Simulation summary

## CuSeTe2Y4(111) surface (space group P2/m, monoclinic), terminated by Y over Y and CuTe2Se
r²SCAN+rVV10 results
mean in-plane tensile surface stress: 1.2 N/m

## AgTe2Se (space group I4mm), (110) surface, ending in AgTe2Se over AgTe2Se
r²SCAN+rVV10 results
mean in-plane tensile surface stress: 1.3 N/m

## Li3PS4 (lithium tetrathiophosphate) (space group Pmn2_1, orthorhombic), (110) slab, terminated by Li over S, Li and S
DFT-r2SCAN results
mean in-plane tensile surface stress: 0.1 N/m

## Al3C6Zr4(10-12) surface (space group P6_3/mmc, hexagonal), terminated by Al over Zr (out of 3 Zr), C (out of AlC2), Al, C (out of 4 C), AlC (out of AlC2), Zr (out of 3 Zr), C, a half-occupied layer of C, Zr, Al, 2 Zr (out of 3 Zr), C (out of AlC2), Al, 3 C (out of 4 C), AlC (out of AlC2), 2 Zr (out of 3 Zr) and C
DFT-r2SCAN results
mean in-plane tensile surface stress: 2.3 N/m

## Mg2Au (space group Pnma), (001) surface, ending in Mg over Au
DFT-r2SCAN results
mean in-plane tensile surface stress: 0.5 N/m

## O3VZn(01-2) surface (space group P-1, triclinic), terminated by 2 O over ZnV, 2 O and VO2
DFT-r2SCAN results
mean in-plane tensile surface stress: 0.2 N/m

## Bi4Pd4Sr3(107) surface (space group Immm, orthorhombic), terminated by Pd over Pd and 2 Bi
r²SCAN+rVV10 results
mean in-plane tensile surface stress: 0.6 N/m

## B11 AuTi(101) surface (space group P4/nmm, tetragonal), terminated by Ti over Au
DFT-r2SCAN results
mean in-plane tensile surface stress: 2.0 N/m

## ScAsO4 (scandium orthoarsenate) (space group Cmcm, orthorhombic), (011) slab, terminated by 4 O over As
DFT-r2SCAN results
mean in-plane tensile surface stress: 0.5 N/m

## Al3Ca2Si4(010) surface (space group Cmc2_1, orthorhombic), terminated by Al over 2 Si
DFT-r2SCAN results
mean in-plane tensile surface stress: 0.2 N/m

## LaPtSr2(101) surface (space group P4/nmm, tetragonal), terminated by a half-occupied layer of Sr over Pt
DFT-r2SCAN results
mean in-plane tensile surface stress: 0.0 N/m

## Au2V(110) surface (space group Immm, orthorhombic), terminated by Au2V over Au2V
DFT-r2SCAN results
mean in-plane tensile surface stress: 2.0 N/m